Simulation summary

ScIr3B2 (P6/mmm); r²SCAN; density 13.85 g cm⁻³; cohesive energy (E_coh) 6.98 eV atom⁻¹; DOS(EF) 0.15 per eV per atom
V3CAs (Cmcm); r²SCAN; density 6.65 g cm⁻³; energy above the lowest-energy combination of other phases 23 meV/atom; cohesive energy (E_coh) 5.50 eV atom⁻¹; DOS(EF) 0.66 per eV per atom
RbInBr2 (Pnma); r2SCAN+rVV10; density 4.27 g cm⁻³; energy above the lowest-energy combination of other phases 32 meV/atom; cohesive energy (E_coh) 2.95 eV atom⁻¹
CsSiBr3 (P21/m); r2SCAN+rVV10; density 3.68 g cm⁻³; energy above the lowest-energy combination of other phases 137 meV/atom; cohesive energy (E_coh) 3.14 eV atom⁻¹
lithium tetrachlorogallate (P21/c); r2SCAN+D4; density 2.55 g cm⁻³; energy above the lowest-energy combination of other phases -45 meV/atom
SrCu2Si2 (I4/mmm); r²SCAN; density 5.21 g cm⁻³; cohesive energy (E_coh) 4.16 eV atom⁻¹; DOS(EF) 0.31 per eV per atom
RhAl2 (P4/mmm); r²SCAN; density 5.20 g cm⁻³; energy above the lowest-energy combination of other phases 127 meV/atom; cohesive energy (E_coh) 4.96 eV atom⁻¹; DOS(EF) 0.40 per eV per atom
CaAl2SiP (P3m1); r²SCAN; density 2.50 g cm⁻³; cohesive energy (E_coh) 3.99 eV atom⁻¹; DOS(EF) 0.254 per eV per atom
CZGSe (I-4); r2SCAN+rVV10; density 5.62 g cm⁻³; energy above the lowest-energy combination of other phases 3 meV/atom; cohesive energy (E_coh) 3.53 eV atom⁻¹; vs lab value: Cu2ZnGeSe4 (stannite, I-42m): density 5.52 g/cm³ (X-ray)
La3NbSb5 (P-62m), treated as non-magnetic; r²SCAN; density 7.34 g cm⁻³; cohesive energy (E_coh) 4.51 eV atom⁻¹; DOS(EF) 0.36 per eV per atom
EuHfO3 (R-3c); GGA-PBE; density 9.06 g cm⁻³; energy above the lowest-energy combination of other phases 12 meV/atom; cohesive energy (E_coh) 6.83 eV atom⁻¹
Ni2Ta6C3S6 (P-3m1); r2SCAN+rVV10; density 9.87 g cm⁻³; energy above the lowest-energy combination of other phases 76 meV/atom; cohesive energy (E_coh) 6.85 eV atom⁻¹; DOS(EF) 0.28 per eV per atom
LaCuPb (P63mc); r²SCAN; density 8.91 g cm⁻³; cohesive energy (E_coh) 4.08 eV atom⁻¹; DOS(EF) 0.102 per eV per atom
CaYCo2O6 (Amm2); r²SCAN; density 5.73 g cm⁻³; cohesive energy (E_coh) 5.53 eV atom⁻¹; DOS(EF) 0.103 per eV per atom
AgBiS2 (R-3m); r²SCAN; density 7.11 g cm⁻³; energy above the lowest-energy combination of other phases 8 meV/atom; cohesive energy (E_coh) 3.08 eV atom⁻¹; vs lab value: AgBiS2 (matildite, P-3m1): density 6.9 g/cm³
Cs2In3 (I4/mmm); r²SCAN; density 4.98 g cm⁻³; energy above the lowest-energy combination of other phases -16 meV/atom; cohesive energy (E_coh) 2.02 eV atom⁻¹